Computed values

With r2SCAN+rVV10, we obtain for CrBiO4 [C2/c] a volume of the conventional unit cell of 299.1 Å³ and a number of atoms in the cell of 24. Calculations on BaMgGa₄ [P6/mmm] with PET-OMAD-S (machine-learned potential) yield a volume of the conventional unit cell (Z = 1) of 133.4 Å³. Calculations on AlTiPN₄ [R3] with HSE06 yield a volume of the conventional unit cell (hexagonal axes) of 1463 Å³ and a number of atoms in the cell of 126. With r2SCAN+SOC, we obtain for InAlC [F4̄3m] a volume of the conventional unit cell of 197.2 Å³ and a number of atoms in the cell of 12. Calculations on CuFeS₂ [P4̄2m] with r2SCAN yield a volume of the conventional unit cell (Z = 2) of 152.2 Å³. Calculations on PdPtSi₂ [Pmn2₁] with r2SCAN yield a volume of the conventional unit cell of 119.6 Å³ and a number of atoms in the cell of 8. Calculations on BaGeSi3O9 [P-6c2] with rigid-ion Morse (force field) yield a volume of the conventional unit cell of 374.1 Å³ and a number of atoms in the cell of 28. With PBEsol, we obtain for SrCa5Ni3Si9 [Amm2] a volume of the conventional unit cell (Z = 2) of 699.0 Å³. With PBEsol, we obtain for BaLuTe₂Cl [P4/mmm] a volume of the conventional unit cell of 169.6 Å³ and a number of formula units Z of 1. Calculations on Ti₃HfCN₃ [Amm2] with GFN1-xTB (tight binding) yield a volume of the conventional unit cell (16 atoms) of 154.8 Å³. With MS0, we obtain for Si₇C [Pmm2] a volume of the conventional unit cell of 138.5 Å³ and a number of formula units Z of 1. Calculations on AgInTe₂ [Pna2₁] with r2SCAN+rVV10 yield a volume of the conventional unit cell (16 atoms) of 535.5 Å³. Calculations on KZnSb [P6₃mc] with LDA yield a volume of the conventional unit cell of 197.2 Å³ and a number of formula units Z of 2. Calculations on WRu₂ [I4/mmm] with PET-MAD-S 1.6 (machine-learned potential) yield a volume of the conventional unit cell (6 atoms) of 86.46 Å³. With HSE06+D3, we obtain for BeGa2Se4 [P-42m] a volume of the conventional unit cell of 148.6 Å³ and a number of atoms in the cell of 7. With r2SCAN+rVV10, we obtain for Pd4SnSi [Pnma] a volume of the conventional unit cell of 371.3 Å³ and a number of formula units Z of 4. With r2SCAN, we obtain for Ta₂N [P3̄m1] a volume of the conventional unit cell of 40.05 Å³ and a number of atoms in the cell of 3. With HSE06, we obtain for Hf3AlN [Cmcm] a volume of the conventional unit cell (Z = 4) of 333.7 Å³. Calculations on CuInSn [P42/mmc] with SevenNet-0 (machine-learned potential) yield a volume of the conventional unit cell of 134.8 Å³ and a number of atoms in the cell of 6. Calculations on Cu₃Sb [Pm3̄m] with HSE06 yield a volume of the conventional unit cell (4 atoms) of 58.95 Å³ and a volume per atom of 14.74 Å³. Calculations on PbGe₂Se₃ [Cc] with r2SCAN+rVV10 yield a volume of the conventional unit cell of 616.6 Å³ and a number of atoms in the cell of 24. Calculations on CaAgAs [I41md] with SCAN yield a volume of the conventional unit cell (Z = 4) of 276.1 Å³ and a volume per atom of 23.01 Å³. Calculations on Zr6WPd [I4/mmm] with AM05 yield a volume of the conventional unit cell of 321.8 Å³ and a number of formula units Z of 2. With MACE-MPA-0+D3(BJ) (machine-learned potential), we obtain for HfCl₄ [P2/c] a volume of the conventional unit cell (10 atoms) of 277.9 Å³. With r2SCAN+D3(BJ), we obtain for Ti4SnS7Se3 [P3m1] a volume of the conventional unit cell (15 atoms) of 311.4 Å³. Calculations on Ba₃Bi₂O₇ [I4/mmm] with r2SCAN yield a volume of the conventional unit cell of 425.2 Å³ and a number of formula units Z of 2. Calculations on WCrSi₄ [Cmmm] with LDA yield a volume of the conventional unit cell of 149.5 Å³ and a number of formula units Z of 2. Calculations on Ca₂ZrAu₃Sn₃ [Imm2] with r2SCAN yield a volume of the conventional unit cell of 442.4 Å³ and a number of atoms in the cell of 18. With MACE-MPA-0 (machine-learned potential), we obtain for BiSbSeTe₂ [Cm] a volume of the conventional unit cell of 677.0 Å³ and a number of atoms in the cell of 20. With HSE06, we obtain for tetragonal Ruddlesden-Popper Sr₃Hf₂O₇ a volume of the conventional unit cell of 352.8 Å³, a number of atoms in the cell of 24 and a volume per atom of 14.70 Å³. With MACE-MPA-0 (machine-learned potential), we obtain for Ba₂AuN [Cmcm] a volume of the conventional unit cell (16 atoms) of 457.9 Å³. Calculations on Cu6SeS2 [P41212] with r2SCAN yield a volume of the conventional unit cell of 546.1 Å³ and a number of atoms in the cell of 36.